{"compound": "Sr3SnSe4", "space_group": "R-3m", "method": "r2SCAN+rVV10", "density ρ [g/cm3]": 4.87, "decomposition energy (negative if stable) [meV/atom]": 38, "cohesion energy [eV per atom]": 4.39}
{"compound": "Tl2PdBr4", "space_group": "Pmma", "method": "r2SCAN+rVV10", "density ρ [g/cm3]": 6.82, "decomposition energy (negative if stable) [meV/atom]": 76, "cohesion energy [eV per atom]": 2.80}
{"compound": "NaCl-type scandium phosphide", "method": "DFT-PBEsol", "density ρ [g/cm3]": 3.477, "average nearest-neighbor distance [Å]": 2.627, "unit-cell edge length a [Å]": 5.254, "average distance from the P site to its 6 nearest neighbors [Å]": 2.627, "measured": "density = 3.28 g/cm³ (X-ray), a = 5.312 Å (NaCl type)"}
{"compound": "CsGaO2", "space_group": "Ima2", "system": "spin-paired calculation", "method": "r2SCAN+U", "density ρ [g/cm3]": 5.46}
{"compound": "rock salt zinc oxide", "space_group": "Fm-3m", "method": "DFT-PBEsol", "density ρ [g/cm3]": 6.956, "average nearest-neighbor distance [Å]": 2.134, "unit-cell edge length a [Å]": 4.267, "shortest interatomic distance involving Zn [Å]": 2.134, "measured": "density = 6.91 g/cm³ (rock salt), a = 4.275 Å (rocksalt, high-pressure phase, zero-pressure cell, X-ray diffraction)"}
{"compound": "Ag2HgSiTe4", "space_group": "P-42m", "method": "r2SCAN+rVV10", "density ρ [g/cm3]": 6.38, "decomposition energy (negative if stable) [meV/atom]": 33, "cohesion energy [eV per atom]": 2.81}
{"compound": "KYbLuF6", "space_group": "P-6", "method": "DFT (r2SCAN)", "density ρ [g/cm3]": 7.12, "decomposition energy (negative if stable) [meV/atom]": 26, "cohesion energy [eV per atom]": 5.34}
{"compound": "L12 TmPt3", "method": "DFT-PBE", "density ρ [g/cm3]": 18.32, "decomposition energy (negative if stable) [meV/atom]": -186, "DOS at EF [per eV per atom]": 0.80}
{"compound": "manganese(II,III) oxide", "space_group": "Cmmm", "method": "r2SCAN+U", "density ρ [g/cm3]": 4.65, "decomposition energy (negative if stable) [meV/atom]": 110, "measured": "Mn3O4 (tetragonal, I41/amd): density = 4.84 g/cm³ (298 K)"}
{"compound": "lithium selenide", "space_group": "Pnma", "method": "DFT (r2SCAN)", "density ρ [g/cm3]": 3.07, "decomposition energy (negative if stable) [meV/atom]": 55, "cohesion energy [eV per atom]": 3.27, "measured": "Li2Se (Fm-3m): density = 2.91 g/cm³, cohesive energy = 3.34 eV per atom (heats of formation)"}
{"compound": "YCu2Ge2", "space_group": "I4/mmm", "method": "r2SCAN+rVV10", "density ρ [g/cm3]": 7.27, "decomposition energy (negative if stable) [meV/atom]": -50, "cohesion energy [eV per atom]": 4.72, "DOS at EF [per eV per atom]": 0.22}
{"compound": "BiHfSbO6", "space_group": "P312", "method": "DFT (r2SCAN)", "density ρ [g/cm3]": 8.07, "decomposition energy (negative if stable) [meV/atom]": 80, "cohesion energy [eV per atom]": 5.33}